r²SCAN+rVV10 predicts that Cu1 Te2 Y1 in P2/m has a formation energy from the elements of -1.05 eV per atom. r²SCAN+rVV10 gives Pnma Sr3GeO(010) on Pa-3 MgTe2(100) a W_sep of 1.58 J m-2, a shortest film–substrate distance of 2.01 Å and an interfacial dipole shift of -2.42 eV. r²SCAN+rVV10 predicts that Cs9 O4 Sc1 in I4/mcm has a d ln μ/d ln V of the magnetic moment μ of -0.16 and a bulk modulus under hydrostatic loading of 3.7 GPa. LDA gives Al1 Ca2 N4 in I4/mmm a DOS near EF (about ±0.2 eV) of 0.861 states/eV per atom. r²SCAN+U+rVV10 predicts that Br3 Fe1 in P1 has an a-axis hole effective mass of 0.93 m0 and an effective mass of holes at an angle of 23° to [110] of 14 m0. r²SCAN+rVV10 gives K2BiAuCl6 in P1 an energy above hull (E_hull) of 86 meV atom⁻¹, an energy of cohesion of 3.06 eV per atom, a ρ of 3.85 g/cc and an E_form (SOC) of -1.404 eV per atom. r²SCAN gives CuAg2Zn8 in C2/m an unscreened plasma frequency of 8.08 eV, a root-mean-square Fermi velocity of 13.0 ×10⁵ m/s, a bulk resistivity × electron mean free path of 10.2 ×10⁻¹⁶ Ω m², a smallest intraband plasma frequency of 7.30 eV, a maximum plasma frequency of 8.52 eV and a product of resistivity and electron mean free path along the most favourable axis of 9.36 ×10⁻¹⁶ Ω m². r²SCAN+rVV10 gives Cd1 Pb1 Te2 in Amm2 a cell parameter a of 4.522 Å, a unit cell dimension b of 4.352 Å, a cell length c of 13.07 Å, a ρ of 7.420 g/cc and an avg. NN distance rNN of 2.964 Å. r²SCAN gives Na2Zn2O3 in P21/c a shear modulus of elasticity of 34.0 GPa, an elastic modulus of 89.5 GPa, a ν of 0.32, a ρ of 4.20 g/cc, a bulk modulus under hydrostatic loading of 81.2 GPa and an elastic anisotropy index Aᵁ of 0.27. GGA-PBEsol gives orthorhombic Ba₂In₂O₅ (+2% [010] uniaxial strain, lateral dimensions fixed) a CBM effective mass of 0.25 m0. r²SCAN+rVV10 with HSE06 band edges predicts that P63/mmc BN(0001) on Fm-3m GeTe(100) has an Ev(BN) - Ev(GeTe) of -2.46 eV and an Ec(BN) - Ec(GeTe) of 2.78 eV. r²SCAN with HSE06 band edges gives N on Al's site in Ga3AlN4 in P-43m a 0–0 transition energy for hole capture starting from charge state 0 of 2.30 eV, a dFC (hole capture, initial charge state 0) of 1.31 eV, a mean energy of the phonons coupled to hole capture by a centre of charge 0 of 36 meV, a lower bound on the HR factor for hole capture at charge 0 of 36.6, a classical energy barrier for hole capture by multiphonon emission at charge 0 of 0.19 eV and a PL peak position for radiative hole capture by the 0 charge state of 0.99 eV. HSE predicts that SnGeO3 in P21/c has a calculated band gap Eg of 2.86 eV. HSE predicts that Mg1 Mn3 O13 P3 in P2₁/m has a calculated smallest direct band-gap energy Eg,dir of 2.93 eV. r²SCAN gives Al2 Rh1 Ta1 in P4/mmm (remark: metallic, and in good metals electrons carry most of the heat) a bulk-to-shear modulus ratio of 1.87, a longitudinal wave velocity of 5.82 km/s, a vt of 3.25 km/s, an average acoustic velocity of 3.62 km/s, a θ_Debye of 439 K and a minimum lattice thermal conductivity of 1.1 W/mK. r²SCAN gives Ti2Ge in Pnma a magnetic moment of 0.00 μB per atom.